Task: estimate the MACE-MPA-0 (machine-learned potential) result for AgCuIn2S4 (C2).
Answer: volume of the conventional unit cell 377.1 Å³ and number of atoms in the cell 16

Task: estimate the DFT-PBEsol result for Y4In2O (I4/mmm).
Answer: volume of the conventional unit cell 340.3 Å³ and number of formula units Z 2

Q: What does DFT (r2SCAN) give for Zr2V3Co (R-3m)?
A: The volume of the conventional unit cell (hexagonal axes) is 284.4 Å³ and the number of atoms in the cell is 18.

Task: estimate the DFT (r2SCAN) result for W12ZnC11 (#187).
Answer: volume of the conventional unit cell (24 atoms) 260.2 Å³

Q: What does PET-OMat-S (machine-learned potential) give for NbRuRhCu (P4mm)?
A: The volume of the conventional unit cell is 58.36 Å³ and the number of formula units Z is 1.

Q: What does r2SCAN+rVV10 give for Ca3Y3AsP2S3 (#8)?
A: The volume of the conventional unit cell is 561.4 Å³ and the number of formula units Z is 2.

Q: What does r2SCAN+U give for Cu3GeTa3O11 (#167)?
A: The volume of the conventional unit cell (hexagonal axes) is 1202 Å³, the number of atoms in the cell is 108 and the volume per atom is 11.13 Å³.

Task: estimate the r2SCAN+U result for Fe2TiO4 (C2/m).
Answer: volume of the conventional unit cell 160.2 Å³ and number of atoms in the cell 14